Simulation summary

Crystal & Space group & Functional & Result \\
\hline
LaSrMg4 & F-43m & LDA & cell volume 660.5 Å³; number of formula units Z 4 \\
rhombohedral RbGeI3 & R3m & r2SCAN+rVV10 & cell volume (hexagonal axes, Z = 3) 618.8 Å³; volume per atom 41.25 Å³ \\
zinc-blende aluminum phosphide & F-43m, no. 216 & SevenNet-0 (machine-learned potential) & cell volume (Z = 4) 166.7 Å³ \\
Ga3Al3As3Sb2P & P31m, no. 157 & r2SCAN+D3(BJ) & cell volume 287.2 Å³; number of formula units Z 1; volume per atom 23.94 Å³ \\